* TiTe₂ (0001) [P3̄m1]/BeS (110) [F4̄3m] stack: r2SCAN+rVV10 d_min (film–substrate) 3.56 Å, interface dipole Δ 0.0615 eV
* Dy (101̄0) [P6₃/mmc]/Y₂O₃ (110) [Ia3̄] stack: r2SCAN+rVV10 d_min (film–substrate) 2.15 Å, interface dipole Δ 2.14 eV
* P-3m1 PtSe2(0001) on R-3m Bi2Se3(0001): r2SCAN+rVV10 d_min (film–substrate) 3.39 Å, interface dipole Δ -0.19 eV
* Ta₅Si₃ (101) [I4/mcm]/Ta₂O₅ (100) [C2/c] stack: r2SCAN+rVV10 d_min (film–substrate) 2.06 Å, interface dipole Δ -1.04 eV
* Rh (110) [Fm3̄m]/Ca₂Ge (011) [Pnma] stack: r2SCAN+rVV10 d_min (film–substrate) 2.45 Å, interface dipole Δ 2.07 eV
* Co (101̄1) [P6₃/mmc]/ScAlO₃ (110) [Pnma] stack: r2SCAN+rVV10 d_min (film–substrate) 1.94 Å, interface dipole Δ 0.649 eV
* P-43m Cu3VS4(110) on R-3 MgPdF6(01-12): r2SCAN+rVV10 d_min (film–substrate) 1.92 Å
* Cmcm Pd3S(001) on Fm-3m PbTe(110): r2SCAN+rVV10 d_min (film–substrate) 2.64 Å, interface dipole Δ -0.26 eV
* ZrRu (110) [Pm3̄m]/Ag₂MoO₄ (110) [Fd3̄m] stack: r2SCAN+rVV10 d_min (film–substrate) 2.07 Å, interface dipole Δ -0.27 eV
* TmIn₃ (110) [Pm3̄m]/CaSnO₃ (100) [Pnma] stack: r2SCAN+rVV10 d_min (film–substrate) 2.01 Å, interface dipole Δ -0.45 eV
* Pd (100) [Fm3̄m]/ZnSe₂ (100) [Pa3̄] stack: r2SCAN+rVV10 d_min (film–substrate) 2.36 Å, interface dipole Δ -0.08 eV
* Cr₃C₂ (101) [Pnma]/BiS₂ (101̄) [C2/m] stack: r2SCAN+rVV10 d_min (film–substrate) 2.15 Å
* SiO₂ (101̄0) [P3₂21]/GdAlO₃ (001) [Pnma] stack: r2SCAN+rVV10 d_min (film–substrate) 1.60 Å
* HfSiS (001) [P4/nmm]/Mg₃BN₃ (101̄2) [P6₃/mmc] stack: r2SCAN+rVV10 d_min (film–substrate) 1.96 Å, interface dipole Δ 0.71 eV
* MoO₂ (100) [P4₂/mnm]/CuGaS₂ (103) [I4̄2d] stack: r2SCAN+rVV10 d_min (film–substrate) 1.88 Å, interface dipole Δ 0.36 eV
* LaCuO₃ (101̄4) [R3̄c]/Sb₂Te₃ (0001) [R3̄m] stack: r2SCAN+rVV10 d_min (film–substrate) 1.99 Å, interface dipole Δ 1.26 eV